First-principles data

LiMgPdSn-type MnFeCoSi by r2SCAN -> bare Drude plasma energy 5.70 eV, position of the lowest plasmon resonance 19.77 eV, absorptance averaged over the solar spectrum in the opaque limit 41 %, visible light transmittance of a 10 nm film 20 %, mean imaginary dielectric constant ε₂ due to interband transitions at wavelengths of 800 to 2500 nm 18
Ni4Au2Ge7 in C2/m by r2SCAN -> bare Drude plasma energy 4.17 eV, lowest bare plasma energy over all polarisations 2.60 eV, position of the lowest plasmon resonance 17.06 eV, plasmonic figure of merit −ε′/ε″ at 633 nm 0.10, absorptance averaged over the solar spectrum in the opaque limit 37 %, visible light transmittance of a 10 nm film 17 %
La5Sb4S in I4/m by r²SCAN+rVV10 -> bare Drude plasma energy 2.73 eV, lowest bare plasma energy over all polarisations 2.67 eV, position of the lowest plasmon resonance 0.82 eV, width Δ(ħω) of the transparency band above the plasmon 0.22 eV, absorptance averaged over the solar spectrum in the opaque limit 65 %, visible light transmittance of a 10 nm film 42 %
Zr5BiP2 in I4/mcm, tetragonal by r2SCAN -> bare Drude plasma energy 2.40 eV, lowest bare plasma energy over all polarisations 2.16 eV, position of the lowest plasmon resonance 18.00 eV, plasmonic figure of merit −ε′/ε″ at 633 nm 0.06, absorptance averaged over the solar spectrum in the opaque limit 45 %, visible light transmittance of a 10 nm film 30 %
Ti4CP2 in Pbam, orthorhombic by r2SCAN -> bare Drude plasma energy 2.18 eV, lowest bare plasma energy over all polarisations 1.98 eV, position of the lowest plasmon resonance 9.74 eV, absorptance averaged over the solar spectrum in the opaque limit 50 %, visible light transmittance of a 10 nm film 34 %, hyperbolic bandwidth 0.00 eV
HoNi4Cd in F-43m, cubic by r2SCAN -> bare Drude plasma energy 3.46 eV, position of the lowest plasmon resonance 8.99 eV, plasmonic figure of merit −ε′/ε″ at 633 nm 0.63, absorptance averaged over the solar spectrum in the opaque limit 37 %, visible light transmittance of a 10 nm film 29 %, mean imaginary dielectric constant ε₂ due to interband transitions at wavelengths of 800 to 2500 nm 52
Ti2PdIn in P4/mmm by r2SCAN -> bare Drude plasma energy 4.25 eV, lowest bare plasma energy over all polarisations 3.64 eV, position of the lowest plasmon resonance 12.95 eV, plasmonic figure of merit −ε′/ε″ at 633 nm 0.02, absorptance averaged over the solar spectrum in the opaque limit 43 %, visible light transmittance of a 10 nm film 28 %
Ca2RuCu3Ge4 in P-4m2, tetragonal by r2SCAN -> bare Drude plasma energy 4.75 eV, lowest bare plasma energy over all polarisations 2.43 eV, position of the lowest plasmon resonance 15.13 eV, plasmonic figure of merit −ε′/ε″ at 633 nm 0.60, absorptance averaged over the solar spectrum in the opaque limit 36 %, visible light transmittance of a 10 nm film 35 %
La2Rh4InGa3 in P-4m2, tetragonal by r2SCAN -> bare Drude plasma energy 3.77 eV, lowest bare plasma energy over all polarisations 2.89 eV, position of the lowest plasmon resonance 13.01 eV, plasmonic figure of merit −ε′/ε″ at 633 nm 0.04, absorptance averaged over the solar spectrum in the opaque limit 39 %, visible light transmittance of a 10 nm film 24 %
HfZrCo2 in Fm-3m, cubic by r2SCAN -> bare Drude plasma energy 4.62 eV, position of the lowest plasmon resonance 14.49 eV, absorptance averaged over the solar spectrum in the opaque limit 50 %, visible light transmittance of a 10 nm film 27 %, mean imaginary dielectric constant ε₂ due to interband transitions at wavelengths of 800 to 2500 nm 17
Cu5Au in Amm2, orthorhombic by r2SCAN -> bare Drude plasma energy 7.85 eV, lowest bare plasma energy over all polarisations 7.28 eV, plasmonic figure of merit −ε′/ε″ at 633 nm 0.82, absorptance averaged over the solar spectrum in the opaque limit 23 %, visible light transmittance of a 10 nm film 31 %, hyperbolic bandwidth 0.00 eV
La2IrPd3Si4 in P-4m2 by r2SCAN -> bare Drude plasma energy 3.97 eV, lowest bare plasma energy over all polarisations 1.89 eV, position of the lowest plasmon resonance 15.60 eV, plasmonic figure of merit −ε′/ε″ at 633 nm 0.12, absorptance averaged over the solar spectrum in the opaque limit 43 %, visible light transmittance of a 10 nm film 33 %
ScNiPb in P-62m by r2SCAN -> bare Drude plasma energy 2.99 eV, lowest bare plasma energy over all polarisations 1.10 eV, position of the lowest plasmon resonance 14.05 eV, absorptance averaged over the solar spectrum in the opaque limit 43 %, visible light transmittance of a 10 nm film 20 %, hyperbolic bandwidth 0.28 eV
LaPdAl2Ge in I4mm by r2SCAN -> bare Drude plasma energy 3.73 eV, lowest bare plasma energy over all polarisations 3.35 eV, position of the lowest plasmon resonance 14.27 eV, absorptance averaged over the solar spectrum in the opaque limit 45 %, visible light transmittance of a 10 nm film 20 %, hyperbolic bandwidth 0.00 eV
Sr2Rh4SnGe3 in P-4m2, tetragonal by r2SCAN -> bare Drude plasma energy 3.61 eV, lowest bare plasma energy over all polarisations 2.15 eV, position of the lowest plasmon resonance 13.85 eV, plasmonic figure of merit −ε′/ε″ at 633 nm 0.54, absorptance averaged over the solar spectrum in the opaque limit 39 %, visible light transmittance of a 10 nm film 35 %
SrIrInGa in R3m, rhombohedral by r2SCAN -> bare Drude plasma energy 3.92 eV, lowest bare plasma energy over all polarisations 2.08 eV, position of the lowest plasmon resonance 12.45 eV, plasmonic figure of merit −ε′/ε″ at 633 nm 0.52, absorptance averaged over the solar spectrum in the opaque limit 41 %, visible light transmittance of a 10 nm film 36 %